Computed values

[r2SCAN meta-GGA] YbAu2 in I4/mmm: plasma frequency = 3.12 eV, rms Fermi velocity = 2.10 ×10⁵ m/s, resistivity times mean free path = 14.7 ×10⁻¹⁶ Ω m², lowest plasma frequency = 2.96 eV, highest plasma frequency = 3.40 eV, resistivity times mean free path along best axis = 12.9 ×10⁻¹⁶ Ω m²
[r2SCAN meta-GGA] AuZn5 in Cm: permittivity at 633 nm (ε1) = -15, permittivity at 633 nm (ε2) = 38
[HSE06 hybrid DFT] β-Ga2O3 in C2/m, S on O's site next to interstitial Ga (remark: S_O–Ga_i(+3) may not be converged): transition level above valence band (+3/+1) = 3.63 eV, transition level below conduction band (+3/+1) = 0.56 eV
[r2SCAN+rVV10] rhombohedral LaAlO3(01-12)/cubic SrTiO3(100) heterojunction, lattice match 3 (remark: this method missed its lab check): valence offset (film less substrate) = 0.39 eV, conduction offset (film less substrate) = 2.43 eV; vs measured: the interface of SrTiO3 with LaAlO3: valence band offset 0.15 eV (LaAlO3's edge is the higher)
[HSE06 hybrid DFT] CsNa2Au3Bi2 in R-3m: lattice constant a = 5.940 Å, lattice constant c = 24.42 Å, density = 7.928 g/cm³, mean distance to the nearest neighbour = 3.040 Å, mean distance from Na to its 14 nearest neighbours = 3.638 Å
[r2SCAN meta-GGA] CoSe5 in P2/m: interband ε2 (3 eV) = 20, interband ε2 (5 eV) = 4.5
[r2SCAN+rVV10] cubic AcH2(111) on top of cubic MgO(100) (remark: this method failed a lab check: work of separation): work of separation = 0.555 J/m²
[r2SCAN meta-GGA] LaCuPb in P6_3/mmc: interband ε2 (3 eV) = 11, interband ε2 (5 eV) = 9.2
[r2SCAN meta-GGA] strontium diselenite (SrSe2O5) in P-1, at 300 K: lattice thermal conductivity (a) = 1.4 W/(m K), lattice thermal conductivity (b) = 1.3 W/(m K), lattice thermal conductivity (c) = 1.0 W/(m K)
[r2SCAN meta-GGA] Ta5Nb6W in Immm: nearest neighbours (Nb–W) = 2.81 Å, nearest neighbours (Ta–Nb) = 2.83 Å
[r2SCAN+rVV10] hexagonal Ti3Se4(10-10) on top of cubic PbSe(110) (remark: this method failed a lab check: work of separation): work of separation = 0.95 J/m²
[r2SCAN with the gap of HSE06, with independent particles] trimagnesium dinitride (Mg3N2) in Ia-3: film's extinction coefficient k at 193 nm = 1.36, film's refractive index n at 193 nm = 2.17
[rVV10] MnP-type chromium monoarsenide: spin moment of Cr = 2.13 μB, spin moment of As = 0.01 μB; vs measured: ordered moment 1.7 μB (MnP type, for Cr, double-helical magnetic order)
[r2SCAN+U+rVV10] Cu2(PO4)F in C2/c: formation energy = -1.80 eV per atom
[r2SCAN meta-GGA] ZrNi2P2 in P-3m1: electrons per atom (filled shells, Zr 4d) = 3.2, band centre from the Fermi level (filled shells, Zr 4d) = -3.09 eV, electrons per atom (filled shells, Ni 3d) = 8.8, band centre from the Fermi level (filled shells, Ni 3d) = -2.58 eV, electrons per atom (filled shells, P 3p) = 3.8, band centre from the Fermi level (filled shells, P 3p) = -4.69 eV
[DFT (PBEsol)] ordered Ba0.75Ca0.25, (110)-oriented slab, about 14 Å thick, with Sr for the outermost Ba: mean distance to the nearest neighbour = 3.898 Å, height between the outermost atoms = 9.831 Å, distance from a replaced site to the nearest atom of the rest of the film = 3.839 Å
[r2SCAN meta-GGA] ZnInGaTeSe3 in P1: powder d = 40.1 pm/V, largest d with pump and harmonic polarised alike = 62.4 pm/V, Miller ratio = 0.163 pm/V
[r2SCAN+rVV10] ZnIn2Te2Se2 in C2, at 300 K: lattice thermal conductivity (a) = 4.9 W/(m K), lattice thermal conductivity (b) = 3.9 W/(m K), lattice thermal conductivity (c) = 4.2 W/(m K)
[r2SCAN meta-GGA] Pd2CuAu2 in C2/m: colour CIELAB (L*) = 81, colour CIELAB (a*) = 1, colour CIELAB (b*) = 6, colour CIELAB (C*) = 6
[r2SCAN meta-GGA] Sc3Ir2PdSn3 in P-62m: wavelength (dip in reflectance) = 490 nm, reflectance (dip in reflectance) = 46 %
[r2SCAN meta-GGA] NiCu4Zn4 in I4/mmm: states at the Fermi level per eV per atom of its element (Ni 3d) = 0.74, states at the Fermi level per eV per atom of its element (Cu 3d) = 0.095, states at the Fermi level per eV per atom of its element (Zn 3d) = 0.008
[r2SCAN meta-GGA] Cs7Nb(SO4)6 in R-3: mean Bader basin volume (Cs) = 36.8 Å³, mean Bader basin volume (Nb) = 9.0 Å³, mean Bader basin volume (S) = 3.7 Å³, mean Bader basin volume (O) = 17.8 Å³
[r2SCAN meta-GGA] Ba2Ag3In2 in Cmcm (remark: metallic, and in good metals electrons carry most of the heat): electronic thermal conductivity by Wiedemann Franz at 300 K = 14 W/(m K), bulk over shear modulus = 2.46, longitudinal sound speed = 3.03 km/s, transverse sound speed = 1.55 km/s, mean sound speed = 1.74 km/s, Debye temperature = 169 K, minimum lattice thermal conductivity = 0.36 W/(m K)
[HSE06 hybrid DFT] NASICON-type MnTi4(PO4)6: electronic permittivity = 3.30, refractive index = 1.82, birefringence = 0.021, reflectance below the gap = 0.084, electronic polarisability = 46.3 Å³ per formula unit